[r2SCAN+rVV10] K₃CeY₂Se₆ in C2/m, No. 12, 300 K: frequency below which heat is carried in 100 nm grains (50%) = 71 cm-1, frequency below which heat is carried in 100 nm grains (90%) = 136 cm-1
[r²SCAN] VMnAs in P4/nmm, No. 129, (001) facet, top layer Mn, then As: tensile surface stress averaged over directions = 0.7 N/m
[r²SCAN] AlNbO₄ in C2/m, No. 12: rms displacement at 298 K (Al, a) = 0.070 Å, rms displacement at 298 K (Al, b) = 0.072 Å, rms displacement at 298 K (Al, c) = 0.064 Å, rms displacement at 298 K (Nb, a) = 0.066 Å, rms displacement at 298 K (Nb, b) = 0.053 Å, rms displacement at 298 K (Nb, c) = 0.056 Å
[r²SCAN] Zr₄Mo₂C₃P₃ in C2/c, No. 15: states at the Fermi level per eV per atom of its element (Zr 4d) = 0.38, states at the Fermi level per eV per atom of its element (Mo 4d) = 0.65, states at the Fermi level per eV per atom of its element (C 2p) = 0.067, states at the Fermi level per eV per atom of its element (P 3p) = 0.086
[r2SCAN+SOC] VGe2 in P6222: spin magnetisation = 0.11 T
[r²SCAN] Dy₃Fe₂Si₃ in Cmcm, No. 63: field gradient Vzz (Fe) = -2.76 ×10²¹ V/m², field gradient's asymmetry (Fe) = 0.40
[r²SCAN] NiRuIr in Imm2, No. 44, 99Ru nuclear gamma resonance (NGR) spectrum: isomer shift against Ru metal (Ru) = -0.05 mm/s, quadrupole coupling (Ru) = -0.17 mm/s, field gradient Vzz (Ru) = -2.14 ×10²¹ V/m², field gradient's asymmetry (Ru) = 0.61
[r²SCAN] MgIr in Pm-3m: states at Fermi level with spin-orbit coupling = 0.80 per eV per atom, cohesive energy with spin-orbit coupling = 4.32 eV/atom
[HISS] YRh₂Ga₂ in P4/nmm, No. 129, (100) facet, 8.4 Å thick: work function = 3.94 eV
[r²SCAN] Ag₈Se₂S in Cm, No. 8: theoretical band gap = 0.25 eV
[r²SCAN] YCuAs2 in P4/nmm: band centre from the Fermi level (filled shells, As 4p) = -3.27 eV
[r2SCAN and r2SCAN+rVV10] MoP₂O₈ in P2₁2₁2, No. 18 (remark: signs depend on the cell's orientation): electrons' part of the Pockels coefficient (r52) = -0.43 pm/V, electrons' part of the Pockels coefficient (r41) = -0.40 pm/V, electrons' part of the Pockels coefficient (r63) = -0.39 pm/V